crystal; space group; case; theory; remark; result; experiment
V6FeSi; Pm-3; -; r²SCAN; -; "volume-specific absorption cross-section σ_abs/V of a small sphere in H₂O (400–700 nm) 11 μm²/μm³; volume-specific absorption cross-section σ_abs/V of a small sphere in H₂O (700–1350 nm) 2.8 μm²/μm³"; -
CuAlSnSe4; I-4, tetragonal; antisite Al on the Sn sublattice, Δμ at the growth limit of lowest defect ΔH_f; r²SCAN+rVV10 with HSE06 band edges; -; "E_form at the VBM (q = 0) 0.72 eV; E_form at the VBM (q = -1) 0.79 eV"; -
YAlSe3; Pm, monoclinic; -; r²SCAN+rVV10; -; "axial strain ε_a (%) at a volume strain of 1% 0.52; per cent change in b-axis length for a unit-cell volume change of 1 per cent 0.21; Δc/c_0 in percent at a ΔV/V_0 of 1% 0.36"; -
ZrRhZn; Cmcm; -; r²SCAN; -; "L* value 73; CIELAB a* 5; CIELAB b* 0.00; metric chroma C*_ab 5"; -
NiPtTe2; P3m1, trigonal; -; r²SCAN+rVV10; -; "number of electrons in occupied 3d states per Ni atom 8.9; E_F-referenced center of mass of the occupied Ni 3d partial DOS -2.03 eV; number of electrons in occupied 5d states per Pt atom 8.9; E_F-referenced center of mass of the occupied Pt 5d partial DOS -3.62 eV; number of electrons in occupied 5s states per Te atom 1.9; E_F-referenced center of mass of the occupied Te 5s partial DOS -11.85 eV"; -
In4SnTe7; Pmn21, orthorhombic; -; r²SCAN+rVV10; -; "number of electrons in occupied 5s states per Te atom 1.7; normalized first moment of the occupied Te 5s projected density of states about the VBM -10.86 eV; number of electrons in occupied 5p states per Te atom 4.3; normalized first moment of the occupied Te 5p projected density of states about the VBM -2.34 eV"; -
YPd3Al2; P63/mmc, hexagonal; -; r²SCAN; -; Fermi-level density of states 0.37 per eV per atom; -
Sr3PtGa3; C2/m, monoclinic; -; r²SCAN; -; "elastic shear modulus 18.1 GPa; Young's modulus 47.4 GPa; Poisson's ratio 0.31; volumetric mass density 5.78 g cm⁻³; bulk modulus under hydrostatic loading 40.7 GPa; A^U 0.81"; -
BaCa(BO3)F; Cm, monoclinic; free carriers (electrons); HSE06 + spin-orbit coupling; -; "Seebeck coefficient at room temperature and a carrier concentration of 1e+18 cm⁻³ -414 uV/K; Seebeck coefficient at room temperature and a carrier concentration of 1e+19 cm⁻³ -222 uV/K; Seebeck coefficient at room temperature and a carrier concentration of 1e+20 cm⁻³ -73 uV/K"; -
NbWTiC3; P3m1; -; r²SCAN; without LO-TO splitting; top zone-centre optical mode 711 1/cm; -
AuSbTe; C2/c, monoclinic; -; HSE06 + spin-orbit coupling; -; "intrinsic thermopower along the third most conductive direction at room temperature 106 uV/K; intrinsic thermopower along the third most conductive direction at 600 K -50 uV/K; intrinsic thermopower along the third most conductive direction at 900 K -92 uV/K"; -
VAsO4; P21/c; -; r²SCAN; without LO-TO splitting; top zone-centre optical mode 934 1/cm; -
SrMgSe2; R-3m, rhombohedral; for T = 600 K; r²SCAN+rVV10; -; "wavenumber below which modes carry 50% of the heat in a polycrystal with 100 nm grains 81 1/cm; wavenumber below which modes carry 90% of the heat in a polycrystal with 100 nm grains 144 1/cm"; -
BiB3O6; Pca21, orthorhombic; -; r²SCAN; signs depend on the cell's orientation; "linear electro-optic coefficient r33 -7.89 pm/V; linear electro-optic coefficient r13 -4.59 pm/V; linear electro-optic coefficient r23 -3.77 pm/V; linear electro-optic coefficient r51 -1.52 pm/V; linear electro-optic coefficient r42 -1.10 pm/V"; -
SrBi2Ta2O9; Aea2, orthorhombic; -; HSE; -; calculated band gap 3.7 eV; SrBi2Ta2O9 (Cmc21): band gap 3.94 eV (photoconductivity)
Ag2CdSnSe3Te; Ama2, orthorhombic; -; r²SCAN; -; calculated band gap 0.0 eV; -
Au2Cu3; I4/mmm, tetragonal; at a pressure of 3 GPa; HSE; -; calculated band gap 0.0 eV; -
C14H14N4O6; P-1, triclinic; -; HSE; -; calculated band gap 3.4 eV; -
Ti4V4Mo3; C2/m; -; r²SCAN; -; "mean Bader atomic volume of titanium 12.0 Å³; mean Bader atomic volume of vanadium 14.4 Å³; mean Bader atomic volume of molybdenum 21.0 Å³"; -
TaCoNi4; F-43m, cubic; -; r²SCAN; -; "Ta magnetic moment -0.17 μ_B; Co magnetic moment 1.78 μ_B; Ni magnetic moment 0.21 μ_B"; -
Ca3C3Se; P-6m2, hexagonal; free carriers (electrons); r²SCAN + spin-orbit coupling; -; "Seebeck coefficient at room temperature and a carrier concentration of 1e+18 cm⁻³ -675 uV/K; Seebeck coefficient at room temperature and a carrier concentration of 1e+19 cm⁻³ -477 uV/K; Seebeck coefficient at room temperature and a carrier concentration of 1e+20 cm⁻³ -282 uV/K; Seebeck coefficient at room temperature and a carrier concentration of 1e+21 cm⁻³ -108 uV/K"; -
K3LuF6; C2/m, monoclinic; -; r²SCAN; -; electron effective mass 0.59 m₀; -
YNi11Si; C2/m, monoclinic; neutral Ni vacancy (next to 8 Ni and 2 Si), pure-element reservoirs, 26-atom supercell; r²SCAN; -; ΔE_f 1.3 eV; -
MgMnPt2; I4/mmm, tetragonal; -; r²SCAN; -; "EFG tensor eigenvalue V_zz for Mg -0.53 ×10²¹ V/m²; η_Q(Mg) 0.00; size of the Mg NMR quadrupolar coupling C_Q 2.57 MHz; highest nuclear quadrupole resonance frequency of magnesium 0.772 MHz; EFG tensor eigenvalue V_zz for Mn -2.08 ×10²¹ V/m²; η_Q(Mn) 0.00"; -